Simulation summary

V$_2$Pd$_9$Bi in P4/mmm, #123 / r2SCAN with spin–orbit coupling / V orbital moment for magnetization along the a axis 0.023 Bohr magnetons
Fr2KMnF6 in I4/mmm / r2SCAN with spin–orbit coupling / orbital moment μ$_L$ of Mn for spins parallel to the c axis -0.028 Bohr magnetons / Mn orbital moment for magnetization along the a axis -0.005 Bohr magnetons